Crystal, Case, Theory, Remark, Energetically favoured charge state throughout the gap [e]
zinc-blende Si₀.₅Ge₀.₅, "defect pair of H at an interstitial site and P at the Ge position, modeled as an ordered alloy", hybrid DFT (HSE06), shallow levels aren't counted, 0